DFT results

Formula  Space group  Case  Functional  Result
InGaAl2N4  P-42m  +2.4% biaxial strain in the (110) plane, other dimensions held  GGA-PBEsol  energy difference ΔE with respect to the unstrained lattice 17.21 meV atom⁻¹; mean biaxial stress (tension positive) 9.441 GPa
CdAlSiN3  P2_1  +3% biaxial strain in the (100) plane  r²SCAN  energy difference ΔE with respect to the unstrained lattice 24.01 meV atom⁻¹; mean biaxial stress (tension positive) 11.06 GPa
TaPd2Al  P4/mmm  +2% biaxial strain in the (001) plane  PET-OMat-S (machine-learned potential)  energy difference ΔE with respect to the unstrained lattice 8.572 meV atom⁻¹; mean biaxial stress (tension positive) 4.114 GPa
KBa2BiO5  Immm  -3% biaxial strain in the (010) plane, other dimensions held  MACE-MPA-0 (machine-learned potential)  energy difference ΔE with respect to the unstrained lattice 20.34 meV atom⁻¹; mean biaxial stress (tension positive) -5.830 GPa
LaY2LuO6  P3m1  -0.5% biaxial strain in the (0001) plane  MACE-MPA-0 (machine-learned potential)  energy difference ΔE with respect to the unstrained lattice 0.540 meV atom⁻¹; mean biaxial stress (tension positive) -1.231 GPa
Nb3Ru4Cu  I4/mmm  -3.6% biaxial strain in the (001) plane  r²SCAN  energy difference ΔE with respect to the unstrained lattice 46.63 meV atom⁻¹; mean biaxial stress (tension positive) -13.21 GPa
NbV4Rh  F-43m  +3% uniaxial strain along [001], other dimensions held  PET-MAD-S 1.6 (machine-learned potential)  energy difference ΔE with respect to the unstrained lattice 8.465 meV atom⁻¹; σ (uniaxial, tension positive) 6.371 GPa
SrAlInSnO6  R3  +2% biaxial strain in the (11-20) plane, other dimensions held  r²SCAN  energy difference ΔE with respect to the unstrained lattice 8.345 meV atom⁻¹; mean biaxial stress (tension positive) 4.413 GPa
Ta2Cr2AlC3  P6_3/mmc  -1% biaxial strain in the (0001) plane  PET-OMat-S (machine-learned potential)  energy difference ΔE with respect to the unstrained lattice 3.460 meV atom⁻¹; mean biaxial stress (tension positive) -4.831 GPa
1T-SnS2  -  +1.6% uniaxial strain along [11-20]  rev-vdW-DF2  energy difference ΔE with respect to the unstrained lattice 1.852 meV atom⁻¹; σ (uniaxial, tension positive) 1.637 GPa
KSnFI2  P2_1/m  -1.5% biaxial strain in the (001) plane  r²SCAN+D3(BJ)  energy difference ΔE with respect to the unstrained lattice 1.455 meV atom⁻¹; mean biaxial stress (tension positive) -0.502 GPa
Cs4CdSc2Cl12  R-3m  +3.38% shear strain between [11-20] and [1-100]  r²SCAN  energy difference ΔE with respect to the unstrained lattice 1.392 meV atom⁻¹; τ 0.441 GPa
Ga3AlP2As2  P3m1  +0.8% uniaxial strain along [1-100]  GGA-PBEsol  energy difference ΔE with respect to the unstrained lattice 0.526 meV atom⁻¹; σ (uniaxial, tension positive) 0.984 GPa